* GaNiScN (P4/nmm): DFT (r2SCAN) Drude plasma frequency 4.02 eV, RMS Fermi velocity 4.75 ×10⁵ m/s, interconnect figure of merit ρλ 15.1 ×10⁻¹⁶ Ω m², lowest free-carrier plasma energy 3.60 eV, plasma frequency along the direction where it is highest 4.21 eV, best-axis ρλ 13.2 ×10⁻¹⁶ Ω m²